DFT results

Crystal & Symmetry & Method & Result \\
\hline
YAlI & C2/m & rev-vdW-DF2 & unit cell volume 355.1 Å³; number of atoms in the cell 12; volume per atom 29.59 Å³ \\
PbCu$_{16}$Ga$_{16}$Se$_{16}$S$_{15}$ & P2, No. 3 & r2SCANh & unit cell volume (64 atoms) 1308 Å³ \\